When GaAl5As2P4 in Pm, no. 6 is calculated with DFT (PBE), the unit-cell volume is 260.6 Å³ and the number of atoms in the cell is 12. We ran DFT (r2SCAN) on Ti12Mo4N15 in P-3m1, no. 164 and found that its unit-cell volume is 304.1 Å³ and its number of formula units Z is 1. When MgZnS2 in P3m1, no. 156 is calculated with DFT (PBE), the unit-cell volume is 86.60 Å³, the number of formula units Z is 1 and the volume per atom is 21.65 Å³. When SnGe2SiO8 in Cmmm, no. 65 is calculated with DFT (r2SCAN), the unit-cell volume is 229.6 Å³ and the number of atoms in the cell is 24. When Na2Ga2OSe3 in C2, no. 5 is calculated with DFT (PBEsol), the unit-cell volume (16 atoms) is 353.2 Å³. We ran DFT (PBEsol) on rock salt lead(II) telluride in Fm-3m, no. 225 and found that its unit-cell volume is 267.7 Å³ and its number of formula units Z is 4. We ran DFT (PBEsol) on PrAg3Sb2 in P-3m1, no. 164 and found that its unit-cell volume (Z = 1) is 132.7 Å³ and its volume per atom is 22.12 Å³. We ran r2SCAN+rVV10 on MnAlSi in Pnma and found that its unit-cell volume is 141.5 Å³ and its number of formula units Z is 4. We ran PET-MAD-S 1.6 (machine-learned potential) on Sc2NiIn2Sn4 in Cmmm, no. 65 and found that its unit-cell volume (Z = 2) is 397.5 Å³. We ran DFT (PBEsol) on SnC3Si12 in Fmm2, no. 42 and found that its unit-cell volume is 1049 Å³ and its number of formula units Z is 4. We ran r2SCANh on Mg3HgSn4As8 in P-4, no. 81 and found that its unit-cell volume is 442.2 Å³, its number of atoms in the cell is 16 and its volume per atom is 27.64 Å³. We ran WC on KLaO2 in R-3m, no. 166 and found that its unit-cell volume (hexagonal axes, 12 atoms) is 217.8 Å³. When HfTiW2Mo2 in Imm2, no. 44 is calculated with PET-MAD-S 1.6 (machine-learned potential), the unit-cell volume (12 atoms) is 210.0 Å³. We ran DFT (r2SCAN) on Ge2STe in P4/mmm, no. 123 and found that its unit-cell volume (4 atoms) is 93.59 Å³ and its volume per atom is 23.40 Å³. When InGaSe3 in P6_3/mmc, no. 194 is calculated with PET-OMat-S (machine-learned potential), the unit-cell volume is 258.8 Å³ and the number of formula units Z is 2. When Ba2BiSbO6 in Fm-3m is calculated with DFT (PBE), the unit-cell volume is 649.2 Å³, the number of atoms in the cell is 40 and the volume per atom is 16.23 Å³.